Calculated properties

Formula, Space group, Theory, Remark, Result
BaAg4As2, R-3m, DFT-PBEsol, -, cell volume (hexagonal axes) 444.6 Å³; number of atoms in the cell 21
GeSi3, R3m, PET-OMAD-S (machine-learned potential), -, "cell volume (hexagonal axes, 12 atoms) 247.2 Å³"
Lu3ScB8, P6/mmm, DFT-HSE06, -, cell volume (12 atoms) 130.9 Å³
HfAuZn2, F-43m, PET-OMat-S (machine-learned potential), -, cell volume (Z = 4) 273.5 Å³
KSc2AsS2, P63/mmc, r2SCAN+rVV10, -, cell volume 263.9 Å³; number of atoms in the cell 12
Ag3Au3Sb2, R3m, PET-OMat-S (machine-learned potential), -, "cell volume (hexagonal axes, 24 atoms) 482.2 Å³"
Sc2Ni2Si, C2/c, DFT-PBEsol, -, cell volume 298.5 Å³; number of atoms in the cell 20
VO, I4/mmm, DFT-PBE, -, cell volume (4 atoms) 39.33 Å³; volume per atom 9.833 Å³
MgTlInSnS4, I222, DFT-PBEsol, -, cell volume 384.4 Å³; number of atoms in the cell 16
CaPaSb2, I4_1/amd, DFT-r2SCAN, -, cell volume 512.0 Å³; number of atoms in the cell 16
LiCuIn2Te4, Pc, r2SCAN+rVV10, -, cell volume (Z = 2) 498.7 Å³; volume per atom 31.17 Å³
Ca2Mg2As2Se, R-3m, DFT-r2SCAN, -, cell volume (hexagonal axes) 507.4 Å³; number of atoms in the cell 21; volume per atom 24.16 Å³
defect chalcopyrite CdGa2Se4, I-4, DFT (LDA), -, cell volume (14 atoms) 343.8 Å³
Y2Zn17, R-3m, DFT-r2SCAN, -, "cell volume (hexagonal axes, 57 atoms) 880.6 Å³; volume per atom 15.45 Å³"
3R-TaSe2, R3m, rev-vdW-DF2, -, cell volume (hexagonal axes) 198.1 Å³; number of formula units Z 3
CaGeTe2, Pm, DFT-r2SCAN, -, cell volume 125.0 Å³; number of formula units Z 1
MnFePtNi, P4mm, revTPSS, -, cell volume 50.49 Å³; number of atoms in the cell 4
KIrS2, R-3m, DFT-PBEsol, -, cell volume (hexagonal axes) 233.6 Å³; number of formula units Z 3
TbSBr, P4/nmm, PBEsol+U, -, cell volume (Z = 2) 136.3 Å³
C49-titanium disilicide, -, DFT-HSE06, -, cell volume 168.1 Å³; number of formula units Z 4
LaSn3Si3, P-3, DFT-r2SCAN, -, cell volume (28 atoms) 683.2 Å³
ordered AlSe0.5S0.5, P-6m2, PET-MAD-S 1.6+D3(BJ) (machine-learned potential), -, cell volume 187.2 Å³; number of atoms in the cell 8
ordered Cs0.6Li0.4Br, Imm2, MS-PBEl, -, cell volume (20 atoms) 750.0 Å³
titanium monosilicide (TiSi), P4/mmm, PET-OMAD-S (machine-learned potential), -, cell volume (Z = 1) 27.98 Å³
rutile iron(II) fluoride, -, revPBE+D3, D3 may have made this false, cell volume (6 atoms) 74.76 Å³
Ca2BiSb2, Immm, DFT-r2SCAN, -, cell volume 304.9 Å³; number of atoms in the cell 10
Zr6CBi, R-3, DFT-PBEsol, -, cell volume (hexagonal axes) 496.7 Å³; number of atoms in the cell 24
GaB2N2P, P3m1, rVV10, -, cell volume (12 atoms) 132.7 Å³; volume per atom 11.05 Å³
MnRhCoAl, P-42m, DFT-PBEsol, -, cell volume 196.5 Å³; number of formula units Z 4; volume per atom 12.28 Å³
Li2CrO3, Cmc2_1, r2SCAN+U, -, cell volume (Z = 4) 253.7 Å³
SrRhO3, Imma, MACE-MPA-0 (machine-learned potential), -, cell volume (20 atoms) 253.6 Å³
Na2FeIrO6, P2_1/c, r2SCAN+U, -, cell volume 215.6 Å³; number of atoms in the cell 20; volume per atom 10.78 Å³